First-principles data

With r2SCAN+U+rVV10, we obtain for (NH4)2VOF4 (Pna21, #33) a mean Bader charge on nitrogen atoms of -1.17 e, a mean Bader charge on hydrogen atoms of 0.51 e, a mean Bader charge on vanadium atoms of 2.25 e, a mean Bader charge on oxygen atoms of -0.92 e and a mean Bader charge on fluorine atoms of -0.76 e. Calculations on BiIrF8 (P21/m) with r2SCAN+rVV10 yield an EFG Vzz (Bi) of 32.5 ×10²¹ V/m², a Bi quadrupolar coupling constant CQ (absolute value) of 332 MHz and a highest-frequency Bi NQR line of 55.3 MHz. Calculations on a nitrogen–silicon defect pair (NO–SiZr) in monoclinic zirconia (P21/c, #14) with HSE06 (remark: shallow levels aren't counted) yield a most negative thermodynamically stable charge state of -1 e. With r²SCAN, we obtain for Tl5SbO5 (Cmc21, #36) a mean free path above which phonons carry half of the heat at 300 K (Boltzmann transport, r²SCAN) of 5.0 nm and a τ_4ph⁻¹/τ_tot⁻¹ for heat-carrying modes (r2SCAN-BTE, T = 300 K) of 20.7 %.